First-principles data

BiScS2 (space group R-3m), (10-11) surface, ending in half a plane of Bi over S by DFT-r2SCAN → surface energy γ 0.53 J/m²
Nb2Pt3(110) (space group Immm), outermost layer Nb2Pt3, subsurface Nb2Pt3 by DFT-r2SCAN → surface energy γ 2.10 J/m²
AgTe5(110) (space group Cmcm) by r2SCAN+rVV10 → surface energy γ 0.37 J/m²
RbAlGeO4(11-20) (space group P31c) by DFT-r2SCAN → surface energy γ 1.31 J/m²
scheelite-type AgTcO4 (space group I41/a), (101) surface by DFT-r2SCAN → surface energy γ 0.27 J/m²
TaPd2Pt(114) (space group I4/mmm) by DFT-r2SCAN → surface energy γ 2.20 J/m²
TmNi4Cd(110) (space group F-43m), outermost layer a half-occupied layer of Ni, subsurface TmNi2Cd by DFT-r2SCAN → surface energy γ 1.98 J/m²
Mn2TaS6(20-3) (space group C2/m), outermost layer S (out of TaS2), subsurface S (out of MnS2), MnS (out of MnS2), TaS (out of TaS2) and S by r2SCAN+rVV10 → surface energy γ 0.31 J/m²
In3SbTe3(511) (space group Cm) by r2SCAN+rVV10 → surface energy γ 0.47 J/m²
HfGeO4(101) (space group I4_1/a), outermost layer HfO, subsurface O by DFT-r2SCAN → surface energy γ 1.78 J/m²
Gd2MoO6(100) (space group C2/c), outermost layer O, subsurface O and Gd by DFT-r2SCAN → surface energy γ 1.02 J/m²
CaBi2O6(10-11) (space group P-31m), outermost layer O, subsurface O and Bi by DFT-r2SCAN → surface energy γ 0.83 J/m²
CuAlSi2As4 (space group I-4), (211) surface by DFT-r2SCAN → surface energy γ 0.86 J/m²
CdSnO3 (space group R3c), (11-20) surface, 11.1 Å film by PBEsol+D3 (remark: doubtful: it includes the strain energy of another functional's geometry) → surface energy γ 1.56 J/m²
BaGe2(01-11) (space group P-3m1) by DFT-r2SCAN → surface energy γ 0.53 J/m²
AuHg2(10-11) (space group P6_3/mmc) by r2SCAN+rVV10 (remark: perhaps lowered by a distortion) → surface energy γ 0.45 J/m²
AlPO4(111) (space group Fd-3m) by DFT-r2SCAN → surface energy γ 1.08 J/m²
Th4Os2I3(0001) (space group P-3m1) by r2SCAN+rVV10 → surface energy γ 0.13 J/m²
LiBa4Ta3N8(010) (space group P2_1/c) by DFT-r2SCAN (remark: may be polar) → surface energy γ 1.00 J/m²
CaMgNi2In4(010) (space group Amm2), d_slab = 6.3 Å by r2SCAN+rVV10 (remark: doubtful: it includes the strain energy of another functional's geometry) → surface energy γ 1.20 J/m²
YCdScTe4 (space group Imma), (010) surface by r2SCAN+rVV10 → surface energy γ 0.65 J/m²
ReTcB4 (space group Pmmn), (101) surface by DFT-r2SCAN → surface energy γ 3.23 J/m²
Sc3Cu4Si2(10-10) (space group P-62m), d_slab = 21.9 Å by DFT-HSE06 (remark: doubtful: it includes the strain energy of another functional's geometry) → surface energy γ 1.89 J/m²
fluorite-type CoSi2 (space group Fm-3m), (110) surface, ending in CoSi2 over CoSi2 by DFT-r2SCAN → surface energy γ 1.94 J/m²